First-principles data

Sr<sub>2</sub>PdCu (space group R3m, no. 160), (11-20)-plane biaxial strain: -3%, cell clamped out of plane / DFT (PBEsol) / frequency of the lowest Γ-point optical mode (negative values denote imaginary frequencies): 77.33 cm^-1
HgTi<sub>3</sub>N<sub>2</sub> (space group P6<sub>3</sub>/mmc, no. 194) / r²SCAN, for the best-conducting or the mean polarisation (remark: above a zero of ε1 at 0.22 eV that is too damped to count) / energy of the lowest-lying plasmon mode for the most conducting or the mean polarization: 12.76 eV
β-Rb<sub>2</sub>CO<sub>3</sub> / DFT (r2SCAN) / VB1–VB2 splitting: 0.00 eV
BiCuNpO6 (space group P-31c) / r²SCAN shifted to the HSE06 gap / ordinary refractive index at 589 nm: 3.19 / refractive index n<sub>c</sub> at 589 nm: 4.45
NaTlPtO4 (space group Imma) / DFT (r2SCAN) / V/N: 14.2 Å³ per atom
TlLuTe2 (space group R-3m), Lu on Tl's site / r²SCAN+rVV10 with HSE06 band edges (remark: further charges may be stable) / (+2/+1) CTL above the VBM: 0.91 eV / (+2/+1) CTL below the CBM: 0.06 eV / (+1/0) CTL above the VBM: 0.95 eV / (+1/0) CTL below the CBM: 0.01 eV
orthorhombic Ca<sub>2</sub>Ge / r²SCAN with spin–orbit coupling (remark: The undoped crystal's own electrons and holes change the coefficient by 10 μV/K or more up to 10¹⁸ per cm³ at 600 K and up to 10¹⁹ at 900 K, and the second set's often at heavier doping and lower temperature too. Those values, of which some even have their sign reversed, hang on the gap, and on giving electrons and holes the same relaxation time. r2SCAN usually makes a gap too narrow. HSE06 gives these bands a gap of 0.74 eV) / 300 K conductivity-to-relaxation-time ratio (undoped): 1.5e-05 ×10¹⁸ per Ω m s / 600 K conductivity-to-relaxation-time ratio (undoped): 0.014 ×10¹⁸ per Ω m s / 900 K conductivity-to-relaxation-time ratio (undoped): 0.18 ×10¹⁸ per Ω m s
Sr0.5Pb0.5Zr0.75Ti0.25O3/K0.5Ag0.5TaO3 on KTaO3(001) / a dielectric-dependent hybrid with spin–orbit coupling (remark: this method failed a lab check: barrier for electrons) / conduction band step from Sr<sub>0.5</sub>Pb<sub>0.5</sub>Zr<sub>0.75</sub>Ti<sub>0.25</sub>O<sub>3</sub> to K<sub>0.5</sub>Ag<sub>0.5</sub>TaO<sub>3</sub>: -0.782 eV
Ni<sub>5</sub>Si<sub>3</sub> (space group P6<sub>3</sub>/mcm, no. 193) / isotropic Eliashberg theory in r²SCAN / isotropic Eliashberg T<sub>c</sub> (r2SCAN, SOC-corrected where applicable): 0.0 K
Cr<sub>5</sub>Co<sub>7</sub>Ga<sub>4</sub> (space group P-43m, no. 215) / DFT (r2SCAN) / bulk modulus B<sub>0</sub>: 188 GPa
Pd<sub>2</sub>AsTe (space group P2<sub>1</sub>/c, no. 14) / DFT (r2SCAN) / formation enthalpy: -0.33 eV atom⁻¹
In<sub>2</sub>BiAs (space group I-42d, no. 122) / DFT (PBEsol) / frequency of the lowest Γ-point optical mode (negative values denote imaginary frequencies): 28.81 cm^-1 / direction-averaged lattice contribution to the thermal conductivity at room temperature: 3.893 W m⁻¹ K⁻¹ / phonon thermal conductivity κ<sub>ph</sub> in the plane normal to c at room temperature: 3.979 W m⁻¹ K⁻¹ / lattice thermal conductivity κ<sub>L</sub> along c at room temperature: 3.720 W m⁻¹ K⁻¹ / directionally averaged lattice thermal conductivity at room temperature without isotope scattering: 3.894 W m⁻¹ K⁻¹
Mg2NF (space group I41/amd), interstitial F / r²SCAN with HSE06 band edges / spectral width of the emission at room temperature (e⁻ capture, initial q = 0): 0.67 eV
Sr8Ag (space group I4/mmm), (100) surface, 13.7 Å film / DFT (r2SCAN) / theoretical energy band gap: 0.00 eV
tetragonal SrC<sub>2</sub> (space group I4/mmm, no. 139) / DFT (r2SCAN) / energy required to separate the solid into free neutral atoms: 5.81 eV atom⁻¹
GdRhPt (space group Imma, no. 74) / DFT (r2SCAN) / saturation magnetic polarisation J<sub>s</sub>: 1.53 T / spin polarization of the density of states at the Fermi level: 16 %